Calculated properties

When KSr3(CO3)4 (R32) is calculated with DFT-r2SCAN, the convex hull distance ΔE$_{hull}$ is 83 meV per atom, the cohesive energy (E$_{coh}$) is 5.70 eV atom⁻¹, the total density of states (TDOS) at E$_F$ is 0.62 per eV per atom, the γ$_{bare}$ is 29.2 mJ/(mol K²) and the density is 2.93 g cm⁻³.
When CaMg$_5$Ga$_2$ (Immm, no. 71) is calculated with DFT-r2SCAN, the convex hull distance ΔE$_{hull}$ is 13 meV per atom, the cohesive energy (E$_{coh}$) is 2.25 eV atom⁻¹, the total density of states (TDOS) at E$_F$ is 0.35 per eV per atom, the γ$_{bare}$ is 6.56 mJ/(mol K²) and the density is 2.71 g cm⁻³.
We ran DFT-r2SCAN on Sc$_8$PtAu$_2$ (C2/m, no. 12) and found that its convex hull distance ΔE$_{hull}$ is 26 meV per atom, its cohesive energy (E$_{coh}$) is 4.72 eV atom⁻¹, its total density of states (TDOS) at E$_F$ is 0.35 per eV per atom, its γ$_{bare}$ is 9.1 mJ/(mol K²), its density is 6.69 g cm⁻³ and its DFT+SOC formation energy is -0.672 eV atom⁻¹.
When AgRuO$_4$ (I4$_1$/a, no. 88) is calculated with DFT-r2SCAN, the convex hull distance ΔE$_{hull}$ is 15 meV per atom, the cohesive energy (E$_{coh}$) is 4.08 eV atom⁻¹, the total density of states (TDOS) at E$_F$ is 0.41 per eV per atom, the γ$_{bare}$ is 5.88 mJ/(mol K²) and the density is 5.85 g cm⁻³.
When Sc3TiRu4 (P4/mmm) is calculated with DFT-r2SCAN, the convex hull distance ΔE$_{hull}$ is 4 meV per atom, the cohesive energy (E$_{coh}$) is 5.88 eV atom⁻¹, the total density of states (TDOS) at E$_F$ is 0.60 per eV per atom, the γ$_{bare}$ is 11.28 mJ/(mol K²) and the density is 7.73 g cm⁻³.
We ran DFT-r2SCAN on Ba$_5$Mg$_4$In$_4$ (I4/m, no. 87) and found that its convex hull distance ΔE$_{hull}$ is 50 meV per atom, its cohesive energy (E$_{coh}$) is 2.42 eV atom⁻¹, its total density of states (TDOS) at E$_F$ is 0.75 per eV per atom, its γ$_{bare}$ is 22.9 mJ/(mol K²) and its density is 4.47 g cm⁻³.
We ran DFT-r2SCAN on La7Pt5Ag (Cmcm) and found that its convex hull distance ΔE$_{hull}$ is 32 meV per atom, its cohesive energy (E$_{coh}$) is 5.54 eV atom⁻¹, its total density of states (TDOS) at E$_F$ is 0.66 per eV per atom, its γ$_{bare}$ is 20.3 mJ/(mol K²), its density is 8.97 g cm⁻³ and its DFT+SOC formation energy is -0.977 eV atom⁻¹.
When Pd$_2$AuZn$_2$ (P4/mbm, no. 127) is calculated with DFT-r2SCAN, the convex hull distance ΔE$_{hull}$ is 84 meV per atom, the cohesive energy (E$_{coh}$) is 3.31 eV atom⁻¹, the total density of states (TDOS) at E$_F$ is 0.28 per eV per atom, the γ$_{bare}$ is 3.35 mJ/(mol K²), the density is 11.94 g cm⁻³ and the DFT+SOC formation energy is -0.395 eV atom⁻¹.
When Mg$_3$Ni$_2$In$_7$ (Cmmm, no. 65) is calculated with DFT-r2SCAN, the convex hull distance ΔE$_{hull}$ is 61 meV per atom, the cohesive energy (E$_{coh}$) is 2.71 eV atom⁻¹, the total density of states (TDOS) at E$_F$ is 0.41 per eV per atom, the γ$_{bare}$ is 11.5 mJ/(mol K²) and the density is 6.44 g cm⁻³.
When Sc$_2$SnS (R$\bar{3}$m, no. 166) is calculated with DFT-r2SCAN, the convex hull distance ΔE$_{hull}$ is 81 meV per atom, the cohesive energy (E$_{coh}$) is 4.92 eV atom⁻¹, the total density of states (TDOS) at E$_F$ is 0.60 per eV per atom, the γ$_{bare}$ is 5.68 mJ/(mol K²), the density is 4.81 g cm⁻³ and the DFT+SOC formation energy is -1.352 eV atom⁻¹.
We ran DFT-r2SCAN on B2 MgAg (Pm$\bar{3}$m, no. 221) and found that its convex hull distance ΔE$_{hull}$ is 0.0 meV per atom, its cohesive energy (E$_{coh}$) is 2.50 eV atom⁻¹, its total density of states (TDOS) at E$_F$ is 0.27 per eV per atom, its γ$_{bare}$ is 1.28 mJ/(mol K²) and its density is 6.09 g cm⁻³. Experimentally, it has a density of 6.05 g/cm³ (beta', single crystal, 250 K).
When TiZnAl (P-6m2) is calculated with DFT-r2SCAN, the convex hull distance ΔE$_{hull}$ is 28 meV per atom, the cohesive energy (E$_{coh}$) is 3.61 eV atom⁻¹, the total density of states (TDOS) at E$_F$ is 0.39 per eV per atom, the γ$_{bare}$ is 2.79 mJ/(mol K²) and the density is 5.06 g cm⁻³.
When W$_2$Ni$_5$Pt$_5$ (C2/m, no. 12) is calculated with DFT-r2SCAN, the convex hull distance ΔE$_{hull}$ is 59 meV per atom, the cohesive energy (E$_{coh}$) is 5.79 eV atom⁻¹, the total density of states (TDOS) at E$_F$ is 0.75 per eV per atom, the γ$_{bare}$ is 21.2 mJ/(mol K²), the density is 16.9 g cm⁻³ and the DFT+SOC formation energy is -0.149 eV atom⁻¹.
We ran DFT-r2SCAN on Li$_3$Ce$_3$PuS$_8$ (R$\bar{3}$m, no. 166) and found that its convex hull distance ΔE$_{hull}$ is 49 meV per atom, its cohesive energy (E$_{coh}$) is 4.91 eV atom⁻¹, its total density of states (TDOS) at E$_F$ is 0.92 per eV per atom, its γ$_{bare}$ is 32.5 mJ/(mol K²), its density is 4.41 g cm⁻³ and its DFT+SOC formation energy is -2.011 eV atom⁻¹.
When Ag2PtI5 (Cm) is calculated with r2SCAN+rVV10, the convex hull distance ΔE$_{hull}$ is 27 meV per atom, the cohesive energy (E$_{coh}$) is 2.66 eV atom⁻¹, the total density of states (TDOS) at E$_F$ is 0.13 per eV per atom, the γ$_{bare}$ is 2.48 mJ/(mol K²), the density is 6.92 g cm⁻³ and the DFT+SOC formation energy is -0.179 eV atom⁻¹.
We ran DFT-r2SCAN on Ag$_2$Zn$_7$ (Cmcm, no. 63) and found that its convex hull distance ΔE$_{hull}$ is 0.0 meV per atom, its cohesive energy (E$_{coh}$) is 1.82 eV atom⁻¹, its total density of states (TDOS) at E$_F$ is 0.19 per eV per atom, its γ$_{bare}$ is 3.96 mJ/(mol K²) and its density is 8.45 g cm⁻³.